Calculated properties

Task: estimate the DFT-LDA result for Sc2IrSn in P4/mmm (remark: doubtful: it includes the strain energy of another functional's geometry).
Answer: energy of formation -0.84 eV/atom

Q: What does r²SCAN+rVV10 give for ZnBeTeSe in R3m?
A: The energy of formation is -0.67 eV/atom.

Task: estimate the r²SCAN+D3(BJ)-ATM result for RbAgZnS2 in C2/c (remark: doubtful: it includes the strain energy of another functional's geometry).
Answer: energy of formation -0.90 eV/atom

Q: What does DFT (r2SCAN) give for Y2PTe in R3m?
A: The energy of formation is -1.78 eV/atom.